Formula  Space group  Theory  Result
ZrCuAl  Imma  r²SCAN  unit cell volume 194.9 Å³; number of formula units Z 4
B6NP3Sb2  P3m1  r²SCAN  unit cell volume (12 atoms) 154.8 Å³; volume per atom 12.90 Å³
LiAg2Cu2Cl5  Cm  GGA-PBE  unit cell volume (20 atoms) 436.6 Å³
1T-NiTe2  P-3m1, trigonal  rev-vdW-DF2  unit cell volume 67.98 Å³; number of formula units Z 1; volume per atom 22.66 Å³
IrRhNi2Al4  P4/mmm, tetragonal  GGA-PBEsol  unit cell volume 100.2 Å³; number of atoms in the cell 8
Fe3O4  F-43m, cubic  r²SCAN  unit cell volume 592.8 Å³; number of formula units Z 8; volume per atom 10.59 Å³
Li2NiCoO4  P2/m, monoclinic  r²SCANh  unit cell volume (Z = 1) 64.40 Å³
Sr6MoW3O18  R3, rhombohedral  GGA-PBEsol  unit cell volume (hexagonal axes) 1119 Å³; number of formula units Z 3
Ba2SnO4  I4/mmm, tetragonal  MACE-MPA-0 (machine-learned potential)  unit cell volume 238.2 Å³; number of atoms in the cell 14; volume per atom 17.02 Å³
Tl2MnO4  Fddd, orthorhombic  r²SCAN+rVV10  unit cell volume (56 atoms) 968.8 Å³
Ga4AlP3As2  Imm2, orthorhombic  r²SCAN  unit cell volume 425.3 Å³; number of atoms in the cell 20
AsSeCl  P3m1, trigonal  r²SCAN+D3(BJ)  unit cell volume (3 atoms) 71.84 Å³